DFT results

When glassy Si0.143B0.506N0.351:H (23 at.% H, ρ = 2.801 g/cm³) is calculated with r²SCAN+rVV10 (remark: a learned potential made the glass; the glass is under strong stress), the harmonic heat capacity (500 K) is 1.38 J/(g K) and the harmonic heat capacity (600 K) is 1.54 J/(g K).

We ran r2SCAN meta-GGA on Hf3Re2Zn in P4/mmm, no. 123 and found that its volume is 18 Å³ per atom.

We ran r²SCAN+rVV10 on La4Te2SeS in P2/m and found that its nearest neighbours (La–S) is 2.93 Å, its nearest neighbours (La–Se) is 3.01 Å and its nearest neighbours (La–Te) is 3.23 Å.

When CdZnTe2 in Pna21, no. 33 is calculated with mBJ, the mean electron mass is 0.15 electron masses.

When TiTaMoRu in P4mm, no. 99 is calculated with r2SCAN meta-GGA, the electrons per atom (filled shells, Ti 3d) is 2.8, the band centre from the Fermi level (filled shells, Ti 3d) is -1.84 eV, the electrons per atom (filled shells, Ta 5d) is 3.8, the band centre from the Fermi level (filled shells, Ta 5d) is -2.69 eV, the electrons per atom (filled shells, Mo 4d) is 5.4 and the band centre from the Fermi level (filled shells, Mo 4d) is -1.99 eV.

When the (110) surface of Ta4Ru in I4/m (5.1 Å film) is calculated with r²SCAN+D3(BJ)-ATM, the work function is 4.1 eV.

We ran revPBE on calomel (HgCl) (remark: it relaxed far from the starting structure; the highest of several in any direction) and found that its LO phonon at Γ is 305 cm⁻¹.

When Zn4B6O13 in I-43m, no. 217 is calculated with r2SCAN meta-GGA, the largest longitudinal e is 0.18 C/m², the largest longitudinal d is 0.9 pC/N, the largest shear d is 1.5 pC/N, the size of hydrostatic d is 0.0 pC/N, the largest longitudinal g is 13.6 mV m/N and the largest thickness coupling k2 is 0.1 %.

We ran r2SCAN meta-GGA on NaCa2AcO4 in I4/mmm and found that its nearest neighbours (Ac–O) is 2.47 Å, its nearest neighbours (Ca–O) is 2.47 Å and its nearest neighbours (Na–O) is 2.47 Å.

When RaSrTi2O6 in I4mm, no. 107 is calculated with r²SCAN+rVV10, the net moment is 0.0 μB per atom.

We ran rVV10 on BaPd(IO3)4 in P1, no. 1 and found that its energy of formation is -0.8 eV per atom.

When In2Te2S in Imm2, no. 44 is calculated with HSE06+SOC, the undoped Seebeck coefficient (900 K) is -540 μV/K.